Q: What does r2SCAN give for monoclinic LuBiO3 (C2/c)?
A: The incompressibility is 78 GPa.

Task: estimate the r2SCAN+U result for Mg4NiO5 (C2/m).
Answer: incompressibility 175 GPa

Task: estimate the r2SCAN+rVV10 result for C25H34O3 (P1).
Answer: incompressibility 11 GPa

Q: What does r2SCAN+rVV10 give for tetragonal Cu2GaBS4 (I-42m)?
A: The incompressibility is 106 GPa.

Task: estimate the PBEsol result for tetragonal SrTaNO2 (P4mm).
Answer: incompressibility 156 GPa

Q: What does r2SCAN give for Ti2Pt3Al (Cmmm)?
A: The incompressibility is 197 GPa.

Task: estimate the r2SCAN result for tetragonal La2Ni4IrGe3 (P-4m2).
Answer: incompressibility 123 GPa

Task: estimate the r2SCAN, Reuss's bound at 300 K result for half-Heusler NbFeSb.
Answer: incompressibility 174 GPa

Task: estimate the PBEsol result for KHgF3 (Pm-3m).
Answer: incompressibility 58 GPa

Q: What does B3LYP give for orthorhombic Cu2SiSe3 (Cmc21)?
A: The incompressibility is 55 GPa.

Q: What does r2SCAN give for tetragonal Na2PtCuAl4Ge2 (I4/mmm)?
A: The incompressibility is 59 GPa.

Q: What does r2SCAN give for tetragonal Co3RhAl4 (P4/mmm)?
A: The incompressibility is 192 GPa.